Crystal & Symmetry & Case & Method & Remark & Result \\
\hline
SnHgCu$_2$Te$_2$S$_2$ & Fmm2 & p-type conduction & r2SCAN + spin-orbit coupling & The undoped crystal's own electrons and holes change the coefficient by 10 μV/K or more up to 10²⁰ per cm³ at 300 K, up to 10²⁰ at 600 K and up to 10²¹ at 900 K, and the second set's often at heavier doping and lower temperature too. Those values, of which some even have their sign reversed, hang on the overlap, and on giving electrons and holes the same relaxation time. r2SCAN can close a real gap. HSE06 gives these bands a gap of 0.23 eV & Seebeck coefficient at 900 K and a carrier concentration of 1e+18 cm⁻³ -12 μV/K; Seebeck coefficient at 900 K and a carrier concentration of 1e+19 cm⁻³ -7 μV/K; Seebeck coefficient at 900 K and a carrier concentration of 1e+20 cm⁻³ 42 μV/K; Seebeck coefficient at 900 K and a carrier concentration of 1e+21 cm⁻³ 124 μV/K \\
B1 gallium nitride & - & negative charge carriers (e⁻) & r2SCAN + spin-orbit coupling & The undoped crystal's own electrons and holes change the coefficient by 10 μV/K or more up to 10¹⁸ per cm³ at 900 K, and the second set's often at heavier doping and lower temperature too. Those values hang on the gap, and on giving electrons and holes the same relaxation time. r2SCAN usually makes a gap too narrow. HSE06 gives these bands a gap of 1.90 eV & Seebeck coefficient at 900 K and a carrier concentration of 1e+18 cm⁻³ -533 μV/K; Seebeck coefficient at 900 K and a carrier concentration of 1e+19 cm⁻³ -359 μV/K; Seebeck coefficient at 900 K and a carrier concentration of 1e+20 cm⁻³ -174 μV/K \\
antifluorite rubidium sulfide & - & negative charge carriers (e⁻) & r2SCAN + spin-orbit coupling & - & Seebeck coefficient at 900 K and a carrier concentration of 1e+18 cm⁻³ -506 μV/K; Seebeck coefficient at 900 K and a carrier concentration of 1e+19 cm⁻³ -310 μV/K; Seebeck coefficient at 900 K and a carrier concentration of 1e+20 cm⁻³ -134 μV/K \\
MgSr$_4$Si$_2$N$_6$ & Fddd & p-type conduction & HSE06 + spin-orbit coupling & - & Seebeck coefficient at 900 K and a carrier concentration of 1e+18 cm⁻³ 770 μV/K; Seebeck coefficient at 900 K and a carrier concentration of 1e+19 cm⁻³ 572 μV/K; Seebeck coefficient at 900 K and a carrier concentration of 1e+20 cm⁻³ 374 μV/K; Seebeck coefficient at 900 K and a carrier concentration of 1e+21 cm⁻³ 179 μV/K \\
ordered MgTe$_{0.5}$Se$_{0.5}$ & I-42d & p-type conduction & HSE06 + spin-orbit coupling & - & Seebeck coefficient at 900 K and a carrier concentration of 1e+18 cm⁻³ 745 μV/K; Seebeck coefficient at 900 K and a carrier concentration of 1e+19 cm⁻³ 547 μV/K; Seebeck coefficient at 900 K and a carrier concentration of 1e+20 cm⁻³ 351 μV/K; Seebeck coefficient at 900 K and a carrier concentration of 1e+21 cm⁻³ 166 μV/K \\
SnAlCuSe$_4$ & I-4 & p-type conduction & r2SCAN + spin-orbit coupling & The undoped crystal's own electrons and holes change the coefficient by 10 μV/K or more up to 10¹⁸ per cm³ at 900 K, and the second set's often at heavier doping and lower temperature too. Those values hang on the gap, and on giving electrons and holes the same relaxation time. r2SCAN usually makes a gap too narrow. HSE06 gives these bands a gap of 1.52 eV & Seebeck coefficient at 900 K and a carrier concentration of 1e+18 cm⁻³ 308 μV/K; Seebeck coefficient at 900 K and a carrier concentration of 1e+19 cm⁻³ 566 μV/K; Seebeck coefficient at 900 K and a carrier concentration of 1e+20 cm⁻³ 379 μV/K; Seebeck coefficient at 900 K and a carrier concentration of 1e+21 cm⁻³ 196 μV/K \\
ZnBaOTe & P6$_3$mc & negative charge carriers (e⁻) & r2SCAN + spin-orbit coupling & - & Seebeck coefficient at 900 K and a carrier concentration of 1e+18 cm⁻³ -616 μV/K; Seebeck coefficient at 900 K and a carrier concentration of 1e+19 cm⁻³ -421 μV/K; Seebeck coefficient at 900 K and a carrier concentration of 1e+20 cm⁻³ -246 μV/K; Seebeck coefficient at 900 K and a carrier concentration of 1e+21 cm⁻³ -100 μV/K \\
strontium magnesium tungstate & Fm-3m & negative charge carriers (e⁻) & r2SCAN + spin-orbit coupling & - & Seebeck coefficient at 900 K and a carrier concentration of 1e+18 cm⁻³ -811 μV/K; Seebeck coefficient at 900 K and a carrier concentration of 1e+19 cm⁻³ -612 μV/K; Seebeck coefficient at 900 K and a carrier concentration of 1e+20 cm⁻³ -414 μV/K; Seebeck coefficient at 900 K and a carrier concentration of 1e+21 cm⁻³ -215 μV/K \\
ordered Hg$_{0.25}$Zn$_{0.75}$O & Pmn2$_1$ & p-type conduction & r2SCAN + spin-orbit coupling & The undoped crystal's own electrons and holes change the coefficient by 10 μV/K or more up to 10¹⁹ per cm³ at 300 K, up to 10²⁰ at 600 K and up to 10²⁰ at 900 K, and the second set's often at heavier doping and lower temperature too. Those values, of which some even have their sign reversed, hang on the gap, and on giving electrons and holes the same relaxation time. r2SCAN usually makes a gap too narrow. HSE06 gives these bands a gap of 1.22 eV & Seebeck coefficient at 900 K and a carrier concentration of 1e+18 cm⁻³ -94 μV/K; Seebeck coefficient at 900 K and a carrier concentration of 1e+19 cm⁻³ -80 μV/K; Seebeck coefficient at 900 K and a carrier concentration of 1e+20 cm⁻³ 133 μV/K; Seebeck coefficient at 900 K and a carrier concentration of 1e+21 cm⁻³ 195 μV/K \\
ordered Bi$_2$Se$_{0.5}$S$_{2.5}$ & C2/m & negative charge carriers (e⁻) & r2SCAN + spin-orbit coupling & The undoped crystal's own electrons and holes change the coefficient by 10 μV/K or more up to 10¹⁸ per cm³ at 300 K, up to 10¹⁹ at 600 K and up to 10²⁰ at 900 K, and the second set's often at heavier doping and lower temperature too. Those values hang on the gap, and on giving electrons and holes the same relaxation time. r2SCAN usually makes a gap too narrow. HSE06 gives these bands a gap of 0.44 eV & Seebeck coefficient at 900 K and a carrier concentration of 1e+18 cm⁻³ -163 μV/K; Seebeck coefficient at 900 K and a carrier concentration of 1e+19 cm⁻³ -170 μV/K; Seebeck coefficient at 900 K and a carrier concentration of 1e+20 cm⁻³ -158 μV/K; Seebeck coefficient at 900 K and a carrier concentration of 1e+21 cm⁻³ -58 μV/K \\
Ga3AsTe2Se & Cm & holes & r2SCAN + spin-orbit coupling & The undoped crystal's own electrons and holes change the coefficient by 10 μV/K or more up to 10¹⁸ per cm³ at 900 K, and the second set's often at heavier doping and lower temperature too. Those values hang on the gap, and on giving electrons and holes the same relaxation time. r2SCAN usually makes a gap too narrow. HSE06 gives these bands a gap of 1.31 eV & Seebeck coefficient at 900 K and a carrier concentration of 1e+18 cm⁻³ 470 μV/K; Seebeck coefficient at 900 K and a carrier concentration of 1e+19 cm⁻³ 432 μV/K; Seebeck coefficient at 900 K and a carrier concentration of 1e+20 cm⁻³ 246 μV/K; Seebeck coefficient at 900 K and a carrier concentration of 1e+21 cm⁻³ 97 μV/K \\
Mo$_2$WSe$_4$S$_2$ & P3m1 & negative charge carriers (e⁻) & r2SCAN + spin-orbit coupling & The undoped crystal's own electrons and holes change the coefficient by 10 μV/K or more up to 10¹⁸ per cm³ at 900 K, and the second set's often at heavier doping and lower temperature too. Those values hang on the gap, and on giving electrons and holes the same relaxation time. r2SCAN usually makes a gap too narrow. HSE06 gives these bands a gap of 1.13 eV & Seebeck coefficient at 900 K and a carrier concentration of 1e+18 cm⁻³ -418 μV/K; Seebeck coefficient at 900 K and a carrier concentration of 1e+19 cm⁻³ -382 μV/K; Seebeck coefficient at 900 K and a carrier concentration of 1e+20 cm⁻³ -198 μV/K; Seebeck coefficient at 900 K and a carrier concentration of 1e+21 cm⁻³ -100 μV/K \\